Task: estimate the r²SCAN result for AlGa2Pd6 (space group P42/mnm, no. 136).
Answer: real part of the dielectric constant at a wavelength of 633 nm -7.3 and imaginary permittivity ε″ at 633 nm 12

Q: What does r2SCAN+rVV10 give for Ga2BiAs (space group R3m)?
A: The real part of the dielectric constant at a wavelength of 633 nm is 12 and the imaginary permittivity ε″ at 633 nm is 13.

Task: estimate the r²SCAN result for alpha-IrV.
Answer: real part of the dielectric constant at a wavelength of 633 nm 19 and imaginary permittivity ε″ at 633 nm 44

Q: What does r²SCAN give for Pd4Ca2As3 (space group I-4m2, no. 119)?
A: The real part of the dielectric constant at a wavelength of 633 nm is -2.7 and the imaginary permittivity ε″ at 633 nm is 14.

Task: estimate the r²SCAN result for La6Pt5 (space group C2/m).
Answer: real part of the dielectric constant at a wavelength of 633 nm -11 and imaginary permittivity ε″ at 633 nm 14

Q: What does r²SCAN give for La8Ga2Bi (space group C2/m)?
A: The real part of the dielectric constant at a wavelength of 633 nm is -7.9 and the imaginary permittivity ε″ at 633 nm is 24.

Q: What does r²SCAN give for AuNi2Ti (space group Pmmn, no. 59)?
A: The real part of the dielectric constant at a wavelength of 633 nm is 6.1 and the imaginary permittivity ε″ at 633 nm is 30.

Task: estimate the r²SCAN result for Hg5Mn2 (space group P4/mbm, no. 127).
Answer: real part of the dielectric constant at a wavelength of 633 nm -13 and imaginary permittivity ε″ at 633 nm 28

Q: What does r²SCAN give for Zn10Ag6Pd (space group P-31m, no. 162)?
A: The real part of the dielectric constant at a wavelength of 633 nm is -17 and the imaginary permittivity ε″ at 633 nm is 16.

Q: What does r²SCAN give for MoPa2Si2 (space group P4/mbm, no. 127)?
A: The real part of the dielectric constant at a wavelength of 633 nm is -0.78 and the imaginary permittivity ε″ at 633 nm is 26.

Q: What does r²SCAN give for RhNi4Mg (space group F-43m, no. 216)?
A: The real part of the dielectric constant at a wavelength of 633 nm is -4.6 and the imaginary permittivity ε″ at 633 nm is 22.

Q: What does r²SCAN give for Nb6C3N (space group R3)?
A: The real part of the dielectric constant at a wavelength of 633 nm is 3.8 and the imaginary permittivity ε″ at 633 nm is 27.

Q: What does r²SCAN give for HfNb (space group Imma)?
A: The real part of the dielectric constant at a wavelength of 633 nm is -3.9 and the imaginary permittivity ε″ at 633 nm is 18.

Q: What does r²SCAN give for Fe2ZrSiP (space group I4mm, no. 107)?
A: The real part of the dielectric constant at a wavelength of 633 nm is 2.5 and the imaginary permittivity ε″ at 633 nm is 14.

Task: estimate the r²SCAN result for Zn3Zr5 (space group P4/mmm, no. 123).
Answer: real part of the dielectric constant at a wavelength of 633 nm 4.6 and imaginary permittivity ε″ at 633 nm 26

Q: What does r²SCAN give for YMg2Au3 (space group P-3m1)?
A: The real part of the dielectric constant at a wavelength of 633 nm is -14 and the imaginary permittivity ε″ at 633 nm is 9.0.

Q: What does r2SCAN+rVV10 give for SrCaRhSi (space group R3m)?
A: The real part of the dielectric constant at a wavelength of 633 nm is -7.2 and the imaginary permittivity ε″ at 633 nm is 7.3.

Task: estimate the r²SCAN result for NiTiP2 (space group P4/nmm, no. 129).
Answer: real part of the dielectric constant at a wavelength of 633 nm 0.65 and imaginary permittivity ε″ at 633 nm 28

Q: What does r²SCAN give for MgBa4Sb3O12 (space group Im-3m, no. 229)?
A: The real part of the dielectric constant at a wavelength of 633 nm is 2.7 and the imaginary permittivity ε″ at 633 nm is 0.14.

Task: estimate the r²SCAN result for W3Ta3B4 (space group Amm2, no. 38).
Answer: real part of the dielectric constant at a wavelength of 633 nm 2.6 and imaginary permittivity ε″ at 633 nm 24

Q: What does r²SCAN give for ordered LaPd2Ge0.5Si1.5 (space group P-4m2, no. 115)?
A: The real part of the dielectric constant at a wavelength of 633 nm is -3.5 and the imaginary permittivity ε″ at 633 nm is 11.

Q: What does r²SCAN give for LaPdPtIn2 (space group P4/nmm)?
A: The real part of the dielectric constant at a wavelength of 633 nm is -5.2 and the imaginary permittivity ε″ at 633 nm is 13.

Task: estimate the r²SCAN result for PdNi5SbTe2 (space group I4mm, no. 107).
Answer: real part of the dielectric constant at a wavelength of 633 nm -7.4 and imaginary permittivity ε″ at 633 nm 12

Task: estimate the r²SCAN result for TiWRe (space group Cmcm).
Answer: real part of the dielectric constant at a wavelength of 633 nm 7.7 and imaginary permittivity ε″ at 633 nm 32